Computed values

- ScVMo in Imma: PBEsol+DMFT at 600 K with a fixed double counting magnetic ions' share of the states at the poorer edge of the gap by DMFT, taken as 0 if there is no gap or a wide band sets it 0.00 %, electronic heat capacity coefficient by DMFT 21.18 mJ/(mol K²)
- cubic TiCrMn₂ in Fm3̄m: r²SCAN cohesive energy 3.70 eV/atom, states at Fermi level 0.89 per eV per atom, unenhanced Sommerfeld coefficient 8.40 mJ/(mol K²), density 6.24 g/cm³
- tetragonal Fe₅Ni in P4/mmm: r²SCAN energy above hull 63 meV/atom, cohesive energy 4.65 eV/atom, states at Fermi level 0.66 per eV per atom, unenhanced Sommerfeld coefficient 9.36 mJ/(mol K²), density 7.96 g/cm³
- NbW6Al in P4/mmm, +0.8% biaxial strain in the (001) plane: PBEsol+DMFT electronic heat capacity coefficient γ 15.568 mJ/(mol K²)
- MoIr in P4/mmm: PBEsol+DMFT electronic heat capacity coefficient γ 2.708 mJ/(mol K²)
- tetragonal NbCuIn₂ in P4/mmm: PBEsol+DMFT electronic heat capacity coefficient γ 2.644 mJ/(mol K²)
- Cu3SnBr2F6 in C2/m: r²SCAN energy above hull 57 meV/atom, cohesive energy 3.56 eV/atom, states at Fermi level 0.34 per eV per atom, unenhanced Sommerfeld coefficient 9.6 mJ/(mol K²), density 4.29 g/cm³, formation energy with spin-orbit coupling -1.650 eV/atom
- triclinic dinickel germanide (Ni2Ge) in P1̄: r²SCAN energy above hull 94 meV/atom, cohesive energy 4.56 eV/atom, states at Fermi level 0.37 per eV per atom, unenhanced Sommerfeld coefficient 2.61 mJ/(mol K²), density 9.04 g/cm³
- hexagonal Fe₂Al₅ in P6₃/mmc: r²SCAN energy above hull 14 meV/atom, cohesive energy 4.12 eV/atom, states at Fermi level 0.09 per eV per atom, unenhanced Sommerfeld coefficient 1.47 mJ/(mol K²), density 4.20 g/cm³ [experiment: Fe2Al5 (Cmcm): density 3.963 g/cm³ (X-ray)]
- CuAmBr6 in C2/m: r2SCAN+rVV10 energy above hull 94 meV/atom, cohesive energy 2.94 eV/atom, states at Fermi level 0.20 per eV per atom, unenhanced Sommerfeld coefficient 3.84 mJ/(mol K²), density 5.45 g/cm³, formation energy with spin-orbit coupling -1.016 eV/atom
- Mg2TiPt9 in P4/mmm: r²SCAN energy above hull 4 meV/atom, cohesive energy 5.69 eV/atom, states at Fermi level 0.76 per eV per atom, unenhanced Sommerfeld coefficient 21.5 mJ/(mol K²), density 16.98 g/cm³, formation energy with spin-orbit coupling -0.726 eV/atom
- cubic Ta₃Sn in Pm3̄n: r²SCAN energy above hull 0.0 meV/atom, cohesive energy 6.87 eV/atom, states at Fermi level 1.21 per eV per atom, unenhanced Sommerfeld coefficient 11.40 mJ/(mol K²), density 14.82 g/cm³, formation energy with spin-orbit coupling -0.092 eV/atom
- hexagonal V₅Si₃N in P6₃/mcm: r2SCAN+DMFT at 600 K with a fixed double counting magnetic ions' share of the states at the poorer edge of the gap by DMFT, taken as 0 if there is no gap or a wide band sets it 0.00 %, electronic heat capacity coefficient by DMFT 18.09 mJ/(mol K²)
- tetragonal PtAg₂Zn in P4/mmm: r²SCAN energy above hull 124 meV/atom, cohesive energy 3.41 eV/atom, states at Fermi level 0.23 per eV per atom, unenhanced Sommerfeld coefficient 2.16 mJ/(mol K²), density 12.61 g/cm³, formation energy with spin-orbit coupling -0.174 eV/atom
- rhombohedral MoCr₇ in R3̄m: r²SCAN energy above hull 57 meV/atom, cohesive energy 3.70 eV/atom, states at Fermi level 0.15 per eV per atom, unenhanced Sommerfeld coefficient 2.80 mJ/(mol K²), density 7.16 g/cm³
- tetragonal Ce₃V₂N₆ in I4/mmm: r²SCAN energy above hull 0.0 meV/atom, cohesive energy 6.13 eV/atom, states at Fermi level 0.40 per eV per atom, unenhanced Sommerfeld coefficient 10.4 mJ/(mol K²), density 7.11 g/cm³
- β2-Na₂ThF₆: r²SCAN vibrational entropy (50 K) 25.2 J/(mol K), vibrational entropy (100 K) 75.6 J/(mol K), vibrational entropy (200 K) 174.6 J/(mol K), vibrational entropy (298 K) 249.3 J/(mol K), vibrational entropy (600 K) 396.0 J/(mol K), vibrational entropy (1000 K) 508.5 J/(mol K)
- hexagonal Hf₃Zr₃CoAl₂ in P6̄2m: r²SCAN energy above hull 12 meV/atom, cohesive energy 5.69 eV/atom, states at Fermi level 1.14 per eV per atom, unenhanced Sommerfeld coefficient 24.12 mJ/(mol K²), density 8.57 g/cm³, formation energy with spin-orbit coupling -0.353 eV/atom
- a-Si₂₂.₂Mg₁₆.₄B₃.₄O₄₂.₄N₁₅.₇: r2SCAN+rVV10 (remark: a learned potential made the glass) vibrational entropy at 300 K 1.64 k_B per atom, zero-point energy 98.0 meV/atom
- hexagonal Mg₂NiSi in P6₃/mmc: PBEsol+DMFT electronic heat capacity coefficient γ 4.168 mJ/(mol K²)
- tetragonal IrNiSn₄ in P4/mmm: PBEsol+DMFT electronic heat capacity coefficient γ 5.352 mJ/(mol K²)
- La3Zn3Ge2 in Cmcm: r²SCAN energy above hull 56 meV/atom, cohesive energy 3.65 eV/atom, states at Fermi level 0.59 per eV per atom, unenhanced Sommerfeld coefficient 11.20 mJ/(mol K²), density 6.38 g/cm³
- triclinic MgMnSiO₅ in P1̄: r2SCAN+U isochoric heat capacity (50 K) 10.4 J/(mol K), isochoric heat capacity (100 K) 40.0 J/(mol K), isochoric heat capacity (200 K) 96.8 J/(mol K), isochoric heat capacity (298 K) 132.8 J/(mol K), isochoric heat capacity (600 K) 176.0 J/(mol K), isochoric heat capacity (1000 K) 190.4 J/(mol K)
- tetragonal Ir₄Zn₃Ga in I4/mmm: r²SCAN energy above hull 24 meV/atom, cohesive energy 4.77 eV/atom, states at Fermi level 0.36 per eV per atom, unenhanced Sommerfeld coefficient 6.80 mJ/(mol K²), density 15.82 g/cm³, formation energy with spin-orbit coupling -0.272 eV/atom